First-principles data

r2SCAN gives K2Pd3S4 in Fddd, #70 a volume of the conventional unit cell (72 atoms) of 1693 Å³.
HSEsol predicts that TaWCo3Cu in R3m, #160 has a cell volume (hexagonal axes) of 229.3 Å³, a number of atoms in the cell of 18 and a volume per atom of 12.74 Å³.